Q: What does r2SCAN meta-GGA give for Zr$_3$Fe$_2$Co [Cmmm, orthorhombic]?
A: The permittivity at 633 nm (ε1) is 5.6 and the permittivity at 633 nm (ε2) is 22.

Q: What does r2SCAN+rVV10 give for Th$_2$AgZnSi$_2$ [P-6m2, hexagonal]?
A: The formation energy is -0.6 eV per atom.

Task: estimate the r2SCAN with HSE06 band edges result for a Zr$_{\mathrm{Er}}$ center in ErMoO$_4$F [P2$_1$/c, monoclinic] (remark: further charges may be stable).
Answer: emission width at 300 K (hole capture at charge 0) 0.76 eV

Q: What does r2SCAN meta-GGA give for HfZr$_2$Pd$_5$ [Pbam, orthorhombic]?
A: The width of hyperbolic range is 0.00 eV and the mean interband ε2 from 800 to 2500 nm is 39.

Q: What does r2SCAN+rVV10 with HSE06 band edges give for R-3m NaRhO$_2$(0001) grown on P6$_3$mc ZnO(10-10)?
A: The valence offset (film less substrate) is 1.49 eV and the conduction offset (film less substrate) is 2.21 eV.

Q: What does r2SCAN+rVV10 with HSE06 band edges give for a F$_{\mathrm{O}}$ center in Rb$_2$(OH)Br [P2$_1$/m, monoclinic]?
A: The transition level above valence band (+1/-1) is 3.68 eV and the transition level below conduction band (+1/-1) is 1.37 eV.

Task: estimate the r2SCAN+rVV10 result for PbInI$_3$ [R-3, rhombohedral].
Answer: energy above hull 55 meV/atom, cohesive energy 2.62 eV/atom, density 5.23 g/cm³ and formation energy with spin-orbit coupling -0.536 eV/atom

Task: estimate the HSE06 hybrid DFT result for a Fe$_{\mathrm{Si}}$ center in sinoite (Si$_2$ON$_2$).
Answer: emission width at 300 K (hole capture at charge -2) 0.70 eV

Q: What does HSE06 hybrid DFT give for the (Zn$_{\mathrm{Sn}}$–Ga$_{\mathrm{Sn}}$) defect complex in rutile SnO$_2$?
A: The net spin moment (charge -2) is 1 μB and the net spin moment (charge -3) is 0 μB.

Task: estimate the RPA+ on HSE06's orbitals result for S interstitial migration in GeO$_2$ (α-quartz, q=+2) (remark: this method missed its lab check).
Answer: migration barrier (in all three dimensions) 1.20 eV

Q: What does r2SCAN+rVV10 give for GeBi$_2$Se$_4$ [R-3m, rhombohedral] (at 1.5 GPa)?
A: The lowest optical phonon at the zone centre (negative if imaginary) is 34.70 cm⁻¹.

Task: estimate the HSE06 hybrid DFT result for a vanadium dopant on a Zn site in Ag$_2$ZnIn$_2$S$_5$ [Cm, monoclinic].
Answer: transition level above valence band (+1/0) 0.90 eV and transition level below conduction band (+1/0) 0.34 eV